Hg(NH2)Cl [Pmma], 300 K | r2SCAN+rVV10 | frequency below which heat is carried in 100 nm grains (90%): 135 cm-1
Cu2ZnZrS4 [I-42m] | r2SCAN | energy above hull: 68 meV/atom | cohesive energy: 4.30 eV/atom | density: 4.31 g/cm³